Simulation summary

orthorhombic La2CdN (space group #63)
functional: r2SCAN meta-GGA
current spin polarisation (positive for majority spin): 0.00 %
ω_p,min over all directions: 1.88 eV
maximum plasma frequency over all directions: 3.64 eV
ρλ product: 22.7 10⁻¹⁶ Ω m²
ρ × λ (best axis): 16.8 10⁻¹⁶ Ω m²
resistivity × electron MFP, worst axis: 58.5 10⁻¹⁶ Ω m²

tetragonal YZr4N5 (space group #87)
functional: r2SCAN meta-GGA
current spin polarisation (positive for majority spin): 0.00 %
ω_p,min over all directions: 6.67 eV
maximum plasma frequency over all directions: 7.45 eV
ρλ product: 9.4 10⁻¹⁶ Ω m²
ρ × λ (best axis): 8.2 10⁻¹⁶ Ω m²
resistivity × electron MFP, worst axis: 10.1 10⁻¹⁶ Ω m²

cubic ordered Mg0.5Zn0.5Ag (space group #225)
functional: r2SCAN+rVV10
current spin polarisation (positive for majority spin): 0.00 %
root mean square Fermi velocity: 14.16 10⁵ m/s
ω_p,min over all directions: 8.97 eV
ρλ product: 8.7 10⁻¹⁶ Ω m²
ρ × λ (best axis): 8.7 10⁻¹⁶ Ω m²
resistivity × electron MFP, worst axis: 8.7 10⁻¹⁶ Ω m²

trigonal HgBS (space group #164)
functional: r2SCAN+rVV10
current spin polarisation (positive for majority spin): 0.00 %
root mean square Fermi velocity: 5.04 10⁵ m/s
ω_p,min over all directions: 0.33 eV
ρλ product: 148.8 10⁻¹⁶ Ω m²
ρ × λ (best axis): 103.1 10⁻¹⁶ Ω m²
intraband plasma frequency for a-axis polarisation: 1.83 eV